Computed values

[r²SCAN+rVV10] Y₃Te₂Se₂ (C2/m): cell volume per atom = 29.2 Å^3/atom
[r²SCAN+U] LaVₓFe₁₋ₓO₃ (x = 0.5) (P2₁/c), random substitutional alloy: E_form = -3.05 eV atom⁻¹
[DFT (r2SCAN)] Ti₄CN (P2₁/c): elastic tensor component C44 = 138 GPa, elastic tensor component C55 = 135 GPa, elastic tensor component C66 = 147 GPa, elastic tensor component C15 = 19.2 GPa, elastic tensor component C25 = -25.7 GPa, elastic tensor component C35 = 23.7 GPa
[DFT (r2SCAN)] HfTaIr (Pmmn): principal EFG component Vzz at the Ta site = 13.1 ×10²¹ V/m²
[DFT (r2SCAN)] VB3 (R-3m), (10-11) surface: vacuum work function = 5.66 eV
[DFT (r2SCAN)] La₂Pt₃CuSb₄ (P4̄m2): Re(ε) at 633 nm = 5.6, imaginary part of the dielectric function at 633 nm = 18
[r²SCAN+rVV10 shifted to the HSE06 gap] Ag₂CdGeTe₄ (I4̄): no(589 nm) = 2.79, nc(589 nm) = 2.67
[DFT-PBEsol] MgIn₂ (C2/c), Cu_Mg defect, site fraction 1/8: a-axis length = 6.416 Å, unit-cell edge length b = 6.408 Å, unit-cell edge length c = 13.83 Å, avg. dopant–NN distance (12 neighbors) = 3.133 Å, ΔV_atom/V_atom = -2.057 %